Simulation summary

Formula; Symmetry; Theory; Result
CoHoTlCl6; P312; r2SCAN+U+rVV10; energy separation to the next valence band of the same spin 0.06 eV
Zn3CeAs3; Ama2; r2SCAN meta-GGA; energy separation to the next valence band of the same spin 0.00 eV
MnBaNa2F6; R3; r2SCAN+U; "energy separation to the next valence band of the same spin 0.00 eV; separation of the valence-band edges of the two spin channels 2.60 eV"
Fe2MgBr8; C2/m; r2SCAN+U+rVV10; energy separation to the next valence band of the same spin 0.00 eV
NpCe3Rb4S8; R-3m; r2SCAN+rVV10; "energy separation to the next valence band of the same spin 0.00 eV; separation of the valence-band edges of the two spin channels 2.15 eV"
AgPdO2; Pmna; r2SCAN meta-GGA; energy separation to the next valence band of the same spin 0.00 eV
NiSb2F8; C2/c; r2SCAN+U; energy separation to the next valence band of the same spin 0.00 eV
HfMn2F8; C2/m; r2SCAN+U; energy separation to the next valence band of the same spin 0.14 eV